DFT results

| crystal | symmetry | functional | result |
|---|---|---|---|
| In5Al2As5Sb2 | R3m | LDA | conventional cell volume (hexagonal axes, 42 atoms) 1166 Å³ |
| Fe9F31 | #164 | r²SCAN+U | cell volume V 526.4 Å³; number of atoms in the cell 40 |